We ran r2SCAN+rVV10 on Ba2InBiO (space group P21/m) and found that its closest In–O contact distance is 2.16 Å, its closest Ba–O contact distance is 2.46 Å and its closest In–Bi contact distance is 3.08 Å.

We ran r2SCAN on Cs3SbCl2F6 (space group C2/m) and found that its closest Sb–F contact distance is 1.90 Å, its closest Cs–F contact distance is 3.17 Å and its closest Cs–Cl contact distance is 3.29 Å.

We ran r2SCAN+rVV10 on Ba2TeF2 (space group I4/mmm) and found that its closest Ba–F contact distance is 2.64 Å and its closest Ba–Te contact distance is 3.67 Å.

We ran r2SCAN on Mg2Ir5GaB2 (space group P4/mbm) and found that its closest Ir–B contact distance is 2.16 Å, its closest Ir–Ga contact distance is 2.58 Å and its closest Mg–B contact distance is 2.63 Å.

When CdPtGeO5 (space group C2/c) is calculated with r2SCAN, the closest Ge–O contact distance is 1.76 Å, the closest Pt–O contact distance is 1.98 Å and the closest Cd–O contact distance is 2.15 Å.

When Zr3AuN (space group Cmcm) is calculated with r2SCAN, the closest Zr–N contact distance is 2.26 Å and the closest Zr–Au contact distance is 2.86 Å.

We ran r2SCAN on BaIn2Si3O10 (space group P21/m) and found that its closest Si–O contact distance is 1.60 Å, its closest In–O contact distance is 2.11 Å and its closest Ba–O contact distance is 2.69 Å.

We ran r2SCAN on Ti4Ni3Cu (space group P2) and found that its closest Ti–Ni contact distance is 2.47 Å and its closest Ti–Cu contact distance is 2.54 Å.

When Ca2Pt5Be4 (space group Fmmm) is calculated with r2SCAN, the closest Pt–Be contact distance is 2.26 Å and the closest Ca–Pt contact distance is 3.16 Å.

When YBiPuO2 (space group I4mm) is calculated with r2SCAN, the closest Y–O contact distance is 2.24 Å, the closest Pu–O contact distance is 2.30 Å and the closest Bi–Pu contact distance is 3.52 Å.

We ran r2SCAN+rVV10 on Ag2Hg3US6 (space group C2/m) and found that its closest Hg–S contact distance is 2.37 Å, its closest U–S contact distance is 2.47 Å and its closest Ag–S contact distance is 2.55 Å.

When CaSnSe2 (space group P4/mmm) is calculated with r2SCAN+rVV10, the closest Ca–Se contact distance is 2.98 Å and the closest Sn–Se contact distance is 2.98 Å.

We ran r2SCAN on ScZrTa2C4 (space group I4/mmm) and found that its closest Sc–C contact distance is 2.26 Å, its closest Ta–C contact distance is 2.26 Å and its closest Zr–C contact distance is 2.27 Å.

We ran r2SCAN on CsRb2CdF5 (space group Immm) and found that its closest Cd–F contact distance is 2.20 Å, its closest Rb–F contact distance is 2.74 Å and its closest Cs–F contact distance is 3.24 Å.

When C37H18Cl12O6P2 (space group R3) is calculated with r2SCAN+rVV10, the closest C–H contact distance is 1.08 Å, the closest C–O contact distance is 1.34 Å, the smallest carbon–carbon separation d_min is 1.38 Å, the closest C–Cl contact distance is 1.71 Å, the closest P–O contact distance is 1.71 Å and the closest C–P contact distance is 1.79 Å.

We ran r2SCAN+rVV10 on Ra2SbI (space group R-3m) and found that its closest Ra–Sb contact distance is 3.52 Å and its closest Ra–I contact distance is 3.82 Å.

When Na3ZrF8 (space group Cmcm) is calculated with r2SCAN, the smallest fluorine–fluorine separation d_min is 1.99 Å, the closest Zr–F contact distance is 2.00 Å and the closest Na–F contact distance is 2.20 Å.

When Sr2Mo2O5N (space group Pmmm) is calculated with r2SCAN+U, the closest Mo–N contact distance is 1.97 Å, the closest Mo–O contact distance is 1.97 Å and the closest Sr–O contact distance is 2.76 Å.

When Ba8Pd3Pt (space group R-3m) is calculated with r2SCAN+rVV10, the closest Ba–Pt contact distance is 3.12 Å and the closest Ba–Pd contact distance is 3.14 Å.

When PaPSe (space group I4/mmm) is calculated with r2SCAN, the closest Pa–P contact distance is 2.78 Å and the closest Pa–Se contact distance is 3.01 Å.

When La3Ag2Al7 (space group R-3m) is calculated with r2SCAN, the closest Ag–Al contact distance is 2.70 Å, the smallest aluminum–aluminum separation d_min is 2.79 Å, the closest La–Ag contact distance is 3.29 Å and the closest La–Al contact distance is 3.30 Å.

We ran r2SCAN+rVV10 on Y8AsTe3S3 (space group R-3m) and found that its closest Y–S contact distance is 2.72 Å, its closest Y–As contact distance is 2.83 Å and its closest Y–Te contact distance is 3.07 Å.

When Sr2PtGa4Ge3 (space group P-4m2) is calculated with r2SCAN, the closest Ga–Ge contact distance is 2.58 Å, the closest Pt–Ga contact distance is 2.58 Å and the closest Sr–Pt contact distance is 3.36 Å.

When Ta2MnFe3 (space group R-3m) is calculated with r2SCAN, the smallest iron–iron separation d_min is 2.41 Å, the closest Mn–Fe contact distance is 2.44 Å and the closest Ta–Mn contact distance is 2.83 Å.